Mn2Ga (I4/mmm) by r2SCAN => net magnetic moment μ 0.0 Bohr magnetons per atom [measured: Mn2Ga (D022, I4/mmm): saturation moment per atom = 0.47 μB]
TiNbVMo (F-43m) by r2SCAN => net magnetic moment μ 0.0 Bohr magnetons per atom
UCo2Zn20 (Fd-3m) by r2SCAN => net magnetic moment μ 0.1 Bohr magnetons per atom
LiPaPd6 (P4/mmm) by r2SCAN => net magnetic moment μ 0.0 Bohr magnetons per atom
LiNdBi (Pnma) by r2SCAN+rVV10 (remark: 4f moments left out; the magnetic order is undecided) => net magnetic moment μ 0.0 Bohr magnetons per atom
Chevrel-phase CeMo6Se8 (R-3) by r2SCAN => net magnetic moment μ 0.0 Bohr magnetons per atom
CoPdNi2 (R3m) by LDA => net magnetic moment μ 0.8 Bohr magnetons per atom
CdBi4 (R-3m) by r2SCAN+rVV10 => net magnetic moment μ 0.0 Bohr magnetons per atom